Calculated properties

AlTi3N4 (Pm-3m), dilute Co solute
functional: r2SCAN
remark: it replaces Al
enthalpy of dissolution per solute atom at saturation: -1.95 eV
relaxation volume ΔV_rel: 0.8 Å³ per solute atom
solute magnetic moment: 2.0 Bohr magnetons